* triclinic CuGe₆Te₇ (space group P1̄): r²SCAN+rVV10 volume of the unit cell 798.0 Å³, number of formula units Z 2, volume per atom 28.50 Å³
* Bi4As2SeS3 (space group Cm): PBEsol0 volume of the unit cell 507.9 Å³, number of formula units Z 2
* rhombohedral NbTe₂ (niobium telluride) (space group R3̄m): r²SCAN+rVV10 volume of the unit cell (hexagonal axes) 990.0 Å³, number of formula units Z 12, volume per atom 27.50 Å³
* RuAg2O2F4 (space group C2/m): DFT (r2SCAN) volume of the unit cell 262.2 Å³, number of atoms in the cell 18
* phenanthrene (C₁₄H₁₀): r²SCAN+rVV10 volume of the unit cell (48 atoms) 450.2 Å³
* triclinic CuFeSe₂ (copper iron selenide) (space group P1): r²SCAN+rVV10 volume of the unit cell 333.4 Å³, number of atoms in the cell 16
* tetragonal Ba₃GeO₅ (space group I4/mcm): DFT (PBE) volume of the unit cell 645.1 Å³, number of atoms in the cell 36, volume per atom 17.92 Å³
* tetragonal KNa₂PS₄ (space group I4̄2m): DFT (r2SCAN) volume of the unit cell (16 atoms) 399.3 Å³